DFT (r2SCAN) gives Rh2NbGa (No. 225) a density ρ of 10.23 g/cm3, a cohesive energy per atom of 5.60 eV/atom and a DOS at E_F of 0.89 per eV per atom.